Calculated properties

With r²SCAN, we obtain for tetragonal K₂CdSiS₄ (I4̄2m) a unit cell volume of 387.2 Å³ and a number of formula units Z of 2.